Simulation summary

LiSr8Co14RuO32 in #6
functional: HSEsol
conventional cell volume (56 atoms): 602.6 Å³
volume per atom: 10.76 Å³

TaAuZn in #216
functional: DFT-r2SCAN
conventional cell volume (Z = 4): 223.6 Å³
volume per atom: 18.63 Å³

LiAg2Al in #225
functional: PET-MAD-S 1.6 (machine-learned potential)
conventional cell volume (16 atoms): 249.1 Å³

HfRuCo4 in F-43m
functional: DFT-r2SCAN
conventional cell volume (Z = 4): 305.2 Å³

Ge2S3 in R-3
functional: rev-vdW-DF2
conventional cell volume (hexagonal axes): 618.0 Å³
number of formula units Z: 6

TaW3Se8 in #44
functional: DFT (LDA)
conventional cell volume (24 atoms): 476.6 Å³

TaRuIrCo in #47
functional: PET-OMat-S (machine-learned potential)
conventional cell volume: 56.15 Å³
number of formula units Z: 1

BaSbS2F in P4/nmm
functional: DFT-r2SCAN
conventional cell volume (Z = 2): 240.5 Å³
volume per atom: 24.05 Å³

Ti3Co4Al in P4/mmm
functional: MACE-MPA-0 (machine-learned potential)
conventional cell volume: 102.2 Å³
number of formula units Z: 1

LiKTa2O6 in #146
functional: DFT-PBE
conventional cell volume (hexagonal axes, 30 atoms): 386.6 Å³
volume per atom: 12.89 Å³

orthorhombic Bi2Se3 in #62
functional: r²SCAN+rVV10
conventional cell volume (20 atoms): 569.0 Å³

LaZrGe in #129
functional: r²SCAN+SOC
conventional cell volume (Z = 2): 154.6 Å³

TlCl in Pm-3m
functional: revPBE
conventional cell volume: 64.16 Å³
number of formula units Z: 1
volume per atom: 32.08 Å³

Zn2SeS in #115
functional: DFT-r2SCAN
conventional cell volume: 84.43 Å³
number of formula units Z: 1

Ni2ZnGe in #4
functional: DFT-r2SCAN
conventional cell volume (Z = 2): 97.20 Å³

HfGeSi4N8 in #6
functional: DFT-PBEsol
conventional cell volume: 164.5 Å³
number of atoms in the cell: 14
volume per atom: 11.75 Å³

Hf2TiPt4Sb4 in #121
functional: DFT-r2SCAN
conventional cell volume (Z = 2): 492.4 Å³
volume per atom: 22.38 Å³

SnGe in #44
functional: SevenNet-l3i5 (machine-learned potential)
conventional cell volume: 585.7 Å³
number of formula units Z: 10
volume per atom: 29.28 Å³

MoZrN2 in P63/mmc
functional: DFT-PBEsol
conventional cell volume: 85.76 Å³
number of formula units Z: 2

CoNi in R-3m
functional: DFT-r2SCAN
conventional cell volume (hexagonal axes): 255.4 Å³
number of atoms in the cell: 24
volume per atom: 10.64 Å³

CuGeAsS in #29
functional: DFT-r2SCAN
conventional cell volume (Z = 4): 321.1 Å³

KBr in #221
functional: DFT-PBE
conventional cell volume (2 atoms): 65.81 Å³
volume per atom: 32.91 Å³

Ga2PAs in #26
functional: DFT-HSE06
conventional cell volume: 172.4 Å³
number of atoms in the cell: 8

chalcopyrite ZnSiAs2 in I-42d
functional: r²SCAN+D3
conventional cell volume (16 atoms): 337.9 Å³
volume per atom: 21.12 Å³